Computed values

Crystal	Space group	Theory	Result
PuSm3Rb4S8	R-3m	r2SCAN+rVV10	energy above hull 0.0 meV/atom; density 4.76 g/cm³; net moment without 4f moments 5 μB per formula unit
RhNiAgF6	P4_2nm	r2SCAN+U	energy above hull 82 meV/atom; density 5.39 g/cm³
PuYNBr3	C2/m	r2SCAN+rVV10	energy above hull 11 meV/atom; cohesive energy 4.88 eV/atom; density 6.22 g/cm³; formation energy with spin-orbit coupling -1.982 eV/atom
Ca2ZnMoO6	R3	r2SCAN	energy above hull 56 meV/atom; cohesive energy 5.40 eV/atom; density 4.74 g/cm³